DFT results

Compound; Symmetry; Method; Result
AgAl7; Fm-3m; EAM (force field); "unit cell volume 532.8 Å³; number of atoms in the cell 32"
Au5AgPd3Mn2; Cm; PBEsol; "unit cell volume 345.2 Å³; number of formula units Z 2"
Pd3RuSc4; P4/mmm; r2SCAN; unit cell volume (8 atoms) 139.4 Å³
Bi2AlNaCs2; Ibam; r2SCAN; unit cell volume (Z = 4) 950.9 Å³